Calculated properties

formula; symmetry; method; unit cell volume (4 atoms) [Å³]
WAs; P4/nmm; GGA-PBEsol; 61.86